Ni₂Cu (I4/mmm) | PBE (remark: other calculations of this phase find no net moment) | total spin moment 0.89 μB per formula unit
HfNbNi₂ (R-3m) | r2SCAN | total magnetic moment 0.00 μB/formula unit
CoNiCuAl (I-4m2) | PBE (remark: another spin order may be lower) | total magnetic moment 0.96 μB per formula unit
Fe₂GeO₅ (Cmcm) | r2SCAN (remark: other calculations of this phase find no net moment) | net magnetic moment 10.0 μB per formula unit
NaZr₂Se₃ (P-6m2) | PBEsol | total magnetic moment 0.00 μB/formula unit
RaIr₂Si₂ (I4/mmm) | PBEsol | net magnetic moment per f.u. 0.00 μ_B
NaMn₃O₆ (Cmcm) | r2SCAN+U | total spin moment 0.00 μB per formula unit
quadruple perovskite CaCu₃Fe₄O₁₂ (Im-3) | r2SCAN | total magnetic moment 13.02 μB/formula unit